Crystal	Space group	Method	Bulk modulus [GPa]
Ta5FeRu4	P4/mmm	r²SCAN	250
Ga3SbSeS2	Cm, No. 8	r2SCAN+rVV10	53
chalcopyrite BeSiAs2	I-42d, No. 122	r2SCAN+rVV10	86
Ba3Bi2ScO9	P-3m1, No. 164	r²SCAN	131
LaCoNiGe2	I-4m2, No. 119	r²SCAN	110
InAsSe3	C2/m, No. 12	r2SCAN+rVV10	20
Sc2OsSn	P4/mmm	r²SCAN	96
monoclinic AgSCN	-	r²SCAN	23
FePdPt2	P4/mmm	r²SCAN	228
Sc5SiTe4	I4/m, No. 87	r2SCAN+rVV10	66
NaCdOF	P4/mmm, No. 123	r2SCAN+rVV10	101
K3TlTi2Nb2Te8	P-3m1, No. 164	r²SCAN	42
Sc3Co2Zn	P4/mmm	MACE-MPA-0 (machine-learned potential)	92
La2ScCu	P4mm	PBEsol	39
Cu6Be6Zn	I4/mmm	r²SCAN	149
Sc3RhPtGa3Ge	P-6, No. 174	r²SCAN	122